[GGA-PBE] Sc2Al7 (C2/m): formation energy = -0.28 eV atom⁻¹